Simulation summary

According to r2SCAN meta-GGA, PtRuSc2 in #225 has a minimum scandium–platinum bond distance d_min of 2.79 angstrom and a minimum scandium–ruthenium bond distance d_min of 2.79 angstrom.
At the r2SCAN meta-GGA level, Cu2Se3 in #43 shows a Fermi-level density of states of 0.35 per eV per atom.
At the DFT (PBEsol) level, BiTaNa2O6 in #146 (2 GPa) shows a lowest zone-center optical phonon frequency (negative if imaginary) of 42.79 cm⁻¹, an average high-frequency dielectric constant of 5.805, a long-wavelength index of refraction (isotropic average) of 2.409 and an extraordinary minus ordinary refractive index of 0.040.
According to r2SCAN meta-GGA, Rh2Zn4GeSi in P-6m2 has an elastic stiffness C11 of 268 GPa, an elastic stiffness C12 of 166 GPa, an elastic stiffness C13 of 54.3 GPa, an elastic stiffness C33 of 243 GPa and an elastic stiffness C44 of 51.1 GPa.
According to DD-r2SCANH, AlZnPO in #29 has a computed electronic band gap of 2.65 eV.
At the r2SCAN meta-GGA level, InY3O6 in #36 shows an E_form of -3.31 eV per atom.
At the r2SCAN meta-GGA level, EuNaBO3 in #12 shows a cell volume per atom of 12.1 Å³ per atom.
According to PBEsol+U, AgK2F4 in #64 has a frequency of the strongest IR mode of 387 cm⁻¹, an I_IR of the strongest band of 287 km/mol, a ΣI_IR of 1132 km/mol and a highest infrared-active longitudinal optical mode frequency of 448 cm⁻¹.
According to r2SCAN+rVV10, the strontium oxide (100) (Fm-3m)/cesium dichloroiodide (12-32) (R-3m) interface has a work per unit area to separate the interface into two free surfaces of 0.219 J/m², a smallest cross-interface atomic separation of 3.16 angstrom and an interfacial dipole of -0.137 eV.
According to r2SCAN meta-GGA, Ga2AuSc5 in #140 has a spectral position of the reflectivity minimum of 420 nm and a dip reflectivity R_dip of 35 %.
At the r2SCAN meta-GGA level, Mn4V3Ti in #47 shows a minimum vanadium–manganese bond distance d_min of 2.54 angstrom and a minimum titanium–manganese bond distance d_min of 2.57 angstrom.
At the r2SCAN meta-GGA level, Sr3Ag in Pnma shows a formation energy relative to the convex hull of 0.0 meV/atom, a cohesive energy of 2.21 eV per atom and a density of 3.58 g/cm^3.